Computed values

## MgTaF6 [C2/m]
r²SCAN shifted to the HSE06 gap results
refractive index at long wavelengths: 1.46
electronic permittivity: 2.12
refractive index at 589 nm: 1.48
birefringence at long wavelengths: 0.010
birefringence at 589 nm: 0.012
onset of direct absorption at 1 per μm: 2.42 eV

## monoclinic nickel titanium oxide NiTi2O5 [No. 15]
HSE06 results
calculated least direct gap: 3.75 eV

## orthorhombic neodymium antimonide NdSb2 [No. 64]
r²SCAN+rVV10 results
remark: 4f levels left out
calculated band gap with spin-orbit coupling: 0.00 eV

## hexagonal thallium indium antimonide TlInSb4 [No. 191], (1+1) SL
PBEsol results
density of states within about 0.4 eV of the Fermi level: 0.481 states/eV per atom

## C7H6Cl2OS [P212121]
r²SCAN+rVV10 results
electrons per atom (filled shells, C 2p): 2.8
band centre from the valence band top (filled shells, C 2p): -4.98 eV
electrons per atom (filled shells, H 1s): 0.7
band centre from the valence band top (filled shells, H 1s): -6.10 eV
electrons per atom (filled shells, O 2p): 4.8
band centre from the valence band top (filled shells, O 2p): -2.90 eV

## monoclinic SbNH3F6 [No. 15]
HSE06 results
calculated band gap: 7.48 eV

## tetragonal scandium indium nitride Sc2InN3 [No. 129], (100) slab, t_film = 9.6 Å
HSE06 results
calculated band gap: 0.78 eV

## trigonal K2SeF6 [No. 164]
r²SCAN shifted to the HSE06 gap results
refractive index at long wavelengths: 1.63
electronic permittivity: 2.67
refractive index at 589 nm: 1.66
birefringence at long wavelengths: 0.027
birefringence at 589 nm: 0.026
Abbe number: 33